Computed values

Crystal; Symmetry; Method; Volume of the conventional unit cell [Å³]; Number of atoms in the cell; Volume per atom [Å³]
Na3AgI3Br; Pm-3m; hybrid DFT (HSE06); 248.0; 8; 31.00